1. NiVBaSb<sub>2</sub> (I-4m2, tetragonal): DFT (PBEsol) lowest q = 0 optical phonon frequency ν<sub>opt</sub> (minus sign if imaginary) 77.18 cm-1